compound & symmetry & system & functional & remark & result \\
\hline
RhBa$_5$P & P2$_1$/m & - & r2SCAN+rVV10 & - & states at the Fermi level per eV per atom of its element (Ba 5d) 0.42; states at the Fermi level per eV per atom of its element (Rh 4d) 0.15; states at the Fermi level per eV per atom of its element (P 3p) 0.060 \\
LiNiSO$_4$F & P$\bar{1}$ & - & r2SCAN+U & - & mean on site force constant (Li) 61 N/m; mean on site force constant (Ni) 214 N/m; mean on site force constant (S) 1237 N/m; mean on site force constant (O) 370 N/m; mean on site force constant (F) 141 N/m \\
Hg9O2F14 & P-3 & - & r2SCAN+rVV10 & - & formation energy -1.46 eV per atom \\
Al$_2$ZnAu$_2$(103) surface & Pmmn & - & DFT-r2SCAN & perhaps lowered by a distortion & surface energy 1.07 J/m² \\
MoV & P4/nmm & - & DFT-PBEsol & - & elastic Debye temperature 445.7 K \\
CdHgTeS & R3m & - & r2SCAN + SOC & The undoped crystal's own electrons and holes change the coefficient by 10 μV/K or more up to 10¹⁹ per cm³ at 300 K, up to 10¹⁹ at 600 K and up to 10²⁰ at 900 K, and the second set's often at heavier doping and lower temperature too. Those values, of which some even have their sign reversed, hang on the gap, and on giving electrons and holes the same relaxation time. r2SCAN can close a real gap. HSE06 gives these bands a gap of 0.04 eV & undoped conductivity over relaxation time (a, 300 K) 0.94 ×10¹⁸ per Ω m s; undoped conductivity over relaxation time (a, 600 K) 2.6 ×10¹⁸ per Ω m s; undoped conductivity over relaxation time (a, 900 K) 4.5 ×10¹⁸ per Ω m s; undoped conductivity over relaxation time (c, 300 K) 0.34 ×10¹⁸ per Ω m s; undoped conductivity over relaxation time (c, 600 K) 1.2 ×10¹⁸ per Ω m s; undoped conductivity over relaxation time (c, 900 K) 2.3 ×10¹⁸ per Ω m s \\
LaCu2InSi & P4/nmm & - & DFT-r2SCAN & - & mean Bader charge (La) 1.53 e; mean Bader charge (Cu) -0.45 e; mean Bader charge (In) -0.11 e; mean Bader charge (Si) -0.51 e \\
TiTa$_2$N$_3$ & P6$_3$/mmc & - & DFT-PBEsol & - & resistivity at 300 K 39.9 μΩ cm \\
Ni$_2$CeSb$_2$ & P4/nmm & 121Sb Mössbauer spectrum & DFT-r2SCAN & - & mean isomer shift against InSb 1.35 mm/s \\
Ca$_8$Ge$_{11}$OsO$_{32}$ & C2/m & - & DFT-r2SCAN & - & formation energy -2.31 eV per atom \\
AlNb$_2$Sb$_3$ & P$\bar{4}$m2 & - & DFT-r2SCAN & - & absorption of a small sphere in water (400 to 700 nm) 7.0 μm²/μm³; absorption of a small sphere in water (700 to 1350 nm) 2.9 μm²/μm³ \\
BiSn$_2$Ba & Cmcm & - & r2SCAN+rVV10 & - & states at Fermi level with spin-orbit coupling 0.35 per eV per atom \\
Pd$_2$Am & Fd$\bar{3}$m & - & DFT-r2SCAN & - & field gradient Vzz (Am) 0.00 ×10²¹ V/m²; field gradient Vzz (Pd) -12.1 ×10²¹ V/m²; field gradient's asymmetry (Pd) 0.00; quadrupole coupling size (Pd) 193 MHz; highest NQR line (Pd) 57.9 MHz \\
Ga$_3$Fe$_5$ & Cmmm & Co replacing Fe (Co$_{\mathrm{Fe}}$) (site 3 of 3), 1 in every 20 substituted & PBEsol+DMFT & - & largest lasting moment of a d shell in the paramagnet 2.061 μB; largest instantaneous moment of a d shell 2.448 μB \\
Ac$_2$SeSBr$_2$ & P$\bar{4}$m2 & - & DFT-r2SCAN & - & density 6.018 g/cm³; mean distance to the nearest neighbour 3.142 Å; mean distance from S to its 4 nearest neighbours 3.025 Å; mean distance from Se to its 4 nearest neighbours 3.025 Å \\
wurtz-stannite SnCdLi$_2$S$_4$ & - & N replacing S (N$_{\mathrm{S}}$), 2a (0, 0.68, 0.63) & DFT-HSE06 & - & transition level above valence band (+3/+2) 0.21 eV; transition level below conduction band (+3/+2) 2.86 eV; transition level above valence band (0/-1) 1.41 eV; transition level below conduction band (0/-1) 1.66 eV \\
Rb2Np3RuO12 & P-1 & - & r2SCAN+U & - & energy above hull 54 meV/atom; density 6.21 g/cm³ \\
Cu2NiMn3O8 & R-3m & (01-12) surface, ending in Cu over Mn2O4, from the bulk band edges & DFT-HSE06 & - & surface electron affinity 4.27 eV \\
NiMnBaSbAs & C222$_1$ & - & DFT-PBEsol & - & volume 21.8 Å³ per atom \\
C$_{16}$H$_6$AuCuF$_{10}$N$_2$ & P1 & - & r2SCAN+rVV10 & - & theoretical least direct gap with spin-orbit coupling 2.65 eV \\
Zn$_4$Pt$_3$PdBa$_2$ & P$\bar{4}$m2 & - & DFT-r2SCAN & - & volume 20.7 Å³ per atom \\
CrSeCl & P3m1 & - & r2SCAN+rVV10 & - & field gradient Vzz (Cr) 0.087 ×10²¹ V/m²; field gradient's asymmetry (Cr) 0.00; quadrupole coupling size (Cr) 0.315 MHz; highest NQR line (Cr) 0.157 MHz; field gradient Vzz (Se) -9.50 ×10²¹ V/m²; field gradient's asymmetry (Se) 0.00 \\
HgCdTe2 & Cm & electrons & r2SCAN + SOC & The undoped crystal's own electrons and holes change the coefficient by 10 μV/K or more up to 10¹⁸ per cm³ at 600 K and up to 10¹⁸ at 900 K, and the second set's often at heavier doping and lower temperature too. Those values hang on the gap, and on giving electrons and holes the same relaxation time. r2SCAN usually makes a gap too narrow. HSE06 gives these bands a gap of 0.45 eV & highest power factor over relaxation time (300 K) 0.51 ×10¹⁰ W/(m K² s); highest power factor over relaxation time (600 K) 1.8 ×10¹⁰ W/(m K² s); highest power factor over relaxation time (900 K) 3.7 ×10¹⁰ W/(m K² s) \\
K4(CO3)2·3H2O & C2/c & - & r2SCAN+rVV10 & - & elastic constant (C11) 52.0 GPa; elastic constant (C12) 31.9 GPa; elastic constant (C13) 20.4 GPa; elastic constant (C22) 52.7 GPa; elastic constant (C23) 30.5 GPa; elastic constant (C33) 71.7 GPa \\
Na$_2$GeO$_3$ & Cmc2$_1$ & - & DFT-HSE06 & - & formation energy -1.88 eV per atom \\
InLiO$_2$ & I$\bar{4}$2d & - & r2SCAN+D3(BJ) & - & static dielectric constant 7.7 \\
Zn$_8$CuCa$_3$ & R3m & - & DFT-r2SCAN & - & electrons per atom (filled shells, Cu 3d) 9.8; band centre from the Fermi level (filled shells, Cu 3d) -2.71 eV; electrons per atom (filled shells, Zn 3d) 10; band centre from the Fermi level (filled shells, Zn 3d) -7.51 eV \\
InNiSc$_2$ & P4/mmm & - & AM05 & - & formation energy -0.49 eV per atom \\
Pt2Se3 & R-3m & - & r2SCAN+rVV10 & - & nearest neighbours (Pt–Se) 2.44 Å \\
Mn2NiPtN & P4/mmm & - & r2SCAN + SOC & - & magnetic anisotropy constant 2.16 MJ/m³; magnetic anisotropy energy 0.40 meV per magnetic atom \\
ordered In$_{0.5}$Ga$_{2.5}$As$_2$ & R3m & CB electrons & HSE06 + SOC & - & Seebeck coefficient at 600 K (doping 1e+19 per cm³) -1 μV/K; Seebeck coefficient at 600 K (doping 1e+20 per cm³) -1 μV/K; Seebeck coefficient at 600 K (doping 1e+21 per cm³) -4 μV/K \\
a-Ge$_{33.33}$O$_{66.67}$ & - & Co replacing Ge (Co$_{\mathrm{Ge}}$), arithmetic mean over sites & DFT-HSE06 & this method missed its lab check; a learned potential made the glass; often inside a band & vertical level above valence band (charge 0 to +1) -0.21 eV; vertical level below conduction band (charge 0 to +1) 5.43 eV; vertical level above valence band (charge -1 to -2) 5.97 eV; vertical level below conduction band (charge -1 to -2) -0.74 eV \\